Calculated properties

With r²SCAN, we obtain for full-Heusler Ru2CrAl (space group Fm-3m) a ruthenium 4d occupation number per atom of 7.4, a centroid of the occupied Ru 4d PDOS (EF = 0) of -2.55 eV, a chromium 3d occupation number per atom of 4.9, a centroid of the occupied Cr 3d PDOS (EF = 0) of -2.22 eV, an aluminum 3p occupation number per atom of 2.2 and a centroid of the occupied Al 3p PDOS (EF = 0) of -3.43 eV.
With HSE06, we obtain for Cs2KTbCl6 (space group Fm-3m) (remark: 4f levels left out) a calculated electronic band gap of 6.60 eV.